formula & symmetry & method & result \\
\hline
MoNbAl2 & P4/mmm & OFR2 & unit cell volume (Z = 1) 62.87 Å³ \\
Li2ZrF6 & C2/c & r²SCAN & unit cell volume 384.8 Å³; number of atoms in the cell 36 \\
Mg2FeTa2O8 & C2/c & r²SCAN+U & unit cell volume (52 atoms) 585.5 Å³ \\
ScNi2Si & P63/mmc & r²SCAN-L & unit cell volume 109.7 Å³; number of formula units Z 2 \\